With r2SCAN+U, we obtain for Y2MnCrO6 [P21/c, no. 14] a largest local spin moment inside an integration sphere of 3.29 Bohr magnetons and an energy of the lowest competing magnetic order relative to the lowest altermagnetic order of -1.6 meV per magnetic atom.
Calculations on BaZnMoF7 [P21/c, no. 14] with r2SCAN+U yield a largest local spin moment inside an integration sphere of 1.71 Bohr magnetons and an energy of the lowest competing magnetic order relative to the lowest altermagnetic order of -0.3 meV per magnetic atom.
Calculations on Mn5Si [P4/mmm, no. 123] with DFT-r2SCAN yield a largest local spin moment inside an integration sphere of 3.71 Bohr magnetons.
Calculations on Am [P63/mmc, no. 194] with DFT-r2SCAN yield a largest local spin moment inside an integration sphere of 7.02 Bohr magnetons, an average spin splitting within 1 eV below the valence band maximum of 0.006 eV, a splitting between spin-up and spin-down bands averaged over the bottom 1 eV of empty states of 0.064 eV, a highest degree of spin polarisation of an electric current of 0.0 % and an energy of the lowest competing magnetic order relative to the lowest altermagnetic order of 19 meV per magnetic atom.
With DFT-r2SCAN, we obtain for YScCoRu [F-43m, no. 216] a largest local spin moment inside an integration sphere of 1.45 Bohr magnetons.
Calculations on CaFeHf2N4 [Cmcm, no. 63] with DFT-r2SCAN yield a largest local spin moment inside an integration sphere of 2.71 Bohr magnetons.
Calculations on CaCuCo2F8 [Cmmm, no. 65] with r2SCAN+U yield a largest local spin moment inside an integration sphere of 2.63 Bohr magnetons.
Calculations on AgCu3F6 [C2/m, no. 12] with r2SCAN+U yield a largest local spin moment inside an integration sphere of 0.74 Bohr magnetons, an average spin splitting within 1 eV below the valence band maximum of 0.046 eV, a splitting between spin-up and spin-down bands averaged over the bottom 1 eV of empty states of 0.020 eV and an energy of the lowest competing magnetic order relative to the lowest altermagnetic order of -0.3 meV per magnetic atom.
Calculations on K2USb2S6 [C2/m, no. 12] with r2SCAN+rVV10 yield a largest local spin moment inside an integration sphere of 1.89 Bohr magnetons.
With DFT-r2SCAN, we obtain for Mg2RuO4 [P4122, no. 91] a largest local spin moment inside an integration sphere of 1.22 Bohr magnetons and an energy of the lowest competing magnetic order relative to the lowest altermagnetic order of -123 meV per magnetic atom.
Calculations on Y2FeNi3Ge4 [P-4m2, no. 115] with DFT-r2SCAN yield a largest local spin moment inside an integration sphere of 2.67 Bohr magnetons.
Calculations on CoC4O4·4H2O [C2/c, no. 15] with r2SCAN+U+rVV10 yield a largest local spin moment inside an integration sphere of 2.64 Bohr magnetons, an average spin splitting within 1 eV below the valence band maximum of 0.058 eV, a splitting between spin-up and spin-down bands averaged over the bottom 1 eV of empty states of 0.011 eV and an energy of the lowest competing magnetic order relative to the lowest altermagnetic order of -0.1 meV per magnetic atom.
With DFT-r2SCAN, we obtain for B2 MnZn [Pm-3m] a largest local spin moment inside an integration sphere of 3.82 Bohr magnetons. Experimentally, Mn0.50Zn0.50 (alloy, β1, CsCl type, Pm-3m) has an ordered moment of 3.4 μB (for Mn, canted, total Mn moment, neutron diffraction).
With DFT-r2SCAN, we obtain for Nb5Mn4P4 [I4/m, no. 87] a largest local spin moment inside an integration sphere of 2.40 Bohr magnetons and an energy of the lowest competing magnetic order relative to the lowest altermagnetic order of -111 meV per magnetic atom.
Calculations on CoRhAl2 [P4/mmm, no. 123] with DFT-r2SCAN yield a largest local spin moment inside an integration sphere of 0.63 Bohr magnetons.
With r2SCAN+U+rVV10, we obtain for Cs3CrBr6 [P21/c] a largest local spin moment inside an integration sphere of 2.91 Bohr magnetons, an average spin splitting within 1 eV below the valence band maximum of 0.007 eV, a splitting between spin-up and spin-down bands averaged over the bottom 1 eV of empty states of 0.017 eV and an energy of the lowest competing magnetic order relative to the lowest altermagnetic order of -0.1 meV per magnetic atom.